optB86b-vdW predicts that orthorhombic barium bromide (Pnma) has a unit cell volume (12 atoms) of 400.9 Å³ and a volume per atom of 33.41 Å³.

LDA predicts that Lu2PtPd intermetallic (Fm-3m) has a unit-cell volume (Z = 4) of 300.7 Å³ and a volume per atom of 18.79 Å³.